Simulation summary

ScAgSeTe (space group R3̄m, rhombohedral) | r2SCAN meta-GGA | volume of the unit cell (hexagonal axes, 24 atoms) 596.4 Å³ | volume per atom 24.85 Å³
MgZnAsF (space group P6̄m2, hexagonal) | GGA-PBE | unit cell volume 77.47 Å³ | number of formula units Z 1
AgPdAl₂ (space group Fm3̄m, cubic) | EAM (force field) | unit cell volume (16 atoms) 271.4 Å³ | volume per atom 16.96 Å³
BeScON (space group Pca2₁, orthorhombic) | r2SCAN meta-GGA | unit cell volume 150.9 Å³ | number of atoms in the cell 16
HCl3 (space group P21/m) | PET-MAD-S 1.6+D3(BJ) (machine-learned potential) | cell volume V (8 atoms) 185.9 Å³
Lu₂MoO₆ (space group I4̄2m, tetragonal) | PET-MAD-S 1.6 (machine-learned potential) | unit-cell volume (18 atoms) 241.9 Å³ | volume per atom 13.44 Å³
MoAl (space group P4/nmm, tetragonal) | r2SCAN+SOC | unit cell volume 60.90 Å³ | number of formula units Z 2 | volume per atom 15.23 Å³
Mn5As2Te2 (space group P-4m2) | r2SCAN+rVV10 | unit-cell volume (Z = 1) 214.8 Å³